compound & space group & case & method & remark & result \\
\hline
NpOSe & P4/nmm & (100) surface, 5.7 Å film & SOGGA & doubtful & DOS within ~0.2 eV of E_F 2.250 states/eV per atom; spin polarisation near the Fermi level 100 % \\
ZrInSn & Cmcm & - & BEEF-vdW & - & DOS within ~0.2 eV of E_F 0.523 states/eV per atom \\
ZrPtS3Te & P3m1 & - & HSE06 hybrid DFT & - & DOS within ~0.2 eV of E_F 0.151 states/eV per atom \\
Y2SiS & P4/mmm & - & HSEsol & - & DOS within ~0.2 eV of E_F 0.138 states/eV per atom; modulus of rigidity (Hill average) 56.43 GPa; modulus of elasticity (Hill average) 138.7 GPa; single-crystal elastic constant C11 145.0 GPa; single-crystal elastic constant C12 80.14 GPa; single-crystal elastic constant C13 23.35 GPa \\
SrPtGa3 & I4mm & (100) surface, 13.1 Å film & DFT (PBEsol) & doubtful & DOS within ~0.2 eV of E_F 0.456 states/eV per atom \\
Cu5Ni & P4/mmm & - & r2SCAN meta-GGA & - & DOS within ~0.2 eV of E_F 0.429 states/eV per atom \\
InAl2NAs2 & Cm & at 12 GPa & HSE06 hybrid DFT & - & DOS within ~0.2 eV of E_F 0.021 states/eV per atom \\
Rb2WOCl5 & I4mm & uniaxial [001] strain of +0.75% & r2SCAN meta-GGA & - & DOS within ~0.2 eV of E_F 0.443 states/eV per atom; E_strained − E_unstrained 0.051 meV per atom; uniaxial normal stress (compression negative) 0.121 GPa \\
ZrAuGa (11-20) & P-6m2 & 8.7 Å thick film & optB88-vdW & - & DOS within ~0.2 eV of E_F 0.852 states/eV per atom \\
FeCoNi2B4 & Pm & uniaxial [100] strain of +1.5% & r2SCAN meta-GGA & - & DOS within ~0.2 eV of E_F 0.411 states/eV per atom; E_strained − E_unstrained 2.036 meV per atom; uniaxial normal stress (compression negative) 5.388 GPa \\
MnIr2Ga4 & R-3m & - & r2SCAN meta-GGA & - & DOS within ~0.2 eV of E_F 0.259 states/eV per atom; spin polarisation near the Fermi level -25.69 %; modulus of rigidity (Hill average) 57.04 GPa; modulus of elasticity (Hill average) 153.4 GPa; single-crystal elastic constant C11 263.4 GPa; single-crystal elastic constant C12 154.4 GPa \\
CuInSn & F-43m & - & r2SCAN+D3(BJ) & - & DOS within ~0.2 eV of E_F 0.341 states/eV per atom; mean Fermi velocity ⟨v_F⟩ 11.84 10⁵ m/s \\
Pd2AsSe (001) & P2_1/c & 11.4 Å thick film & r2SCAN+rVV10 & - & DOS within ~0.2 eV of E_F 0.444 states/eV per atom \\
φ-AgIn2 & I4/mcm & -3% biaxial (001) strain at constant perpendicular cell length & LAK & - & DOS within ~0.2 eV of E_F 0.346 states/eV per atom \\
Cu2CdSnS2Te2 & Fmm2 & under 1 GPa pressure & DFT (PBEsol) & - & DOS within ~0.2 eV of E_F 0.078 states/eV per atom \\
LaHg3Al & I4mm & +0.5% equibiaxial strain in (001) & r2SCAN+SOC & - & DOS within ~0.2 eV of E_F 0.405 states/eV per atom; E_strained − E_unstrained 0.355 meV per atom; average in-plane stress (tensile positive) 0.482 GPa \\
ordered Ta0.2Nb0.8N & R-3m & under 6 GPa pressure & DFT-LDA & - & DOS within ~0.2 eV of E_F 0.463 states/eV per atom \\
La2PdPtGe2N2 & P-4m2 & uniaxial [110] strain of +0.8% & r2SCAN meta-GGA & - & DOS within ~0.2 eV of E_F 0.396 states/eV per atom; E_strained − E_unstrained 0.316 meV per atom; uniaxial normal stress (compression negative) 0.748 GPa \\
ordered InAu2Sb0.5P0.5 & I4/mmm & - & r2SCAN meta-GGA & doubtful & DOS within ~0.2 eV of E_F 0.437 states/eV per atom \\
Hg4SnS4Te & R3m & - & HSE06 hybrid DFT & - & DOS within ~0.2 eV of E_F 0.184 states/eV per atom \\
TaCu2Al & P4/mmm & keeping the TaRh2Al lattice & r2SCAN meta-GGA & - & DOS within ~0.2 eV of E_F 0.467 states/eV per atom \\
Sr4RhAg & - & slab cut parallel to the (010) plane, slab thickness of about 14 Å, indexed in the ordered cell, Sr atoms nearest the surface replaced with Ba & HSE06 hybrid DFT & - & DOS within ~0.2 eV of E_F 0.619 states/eV per atom \\
NbRu4Al3 & P4/mmm & - & LAK & - & DOS within ~0.2 eV of E_F 0.492 states/eV per atom \\
HfRu3C & Pm-3m & -0.8% equibiaxial strain in (110) & LAK & - & DOS within ~0.2 eV of E_F 0.256 states/eV per atom \\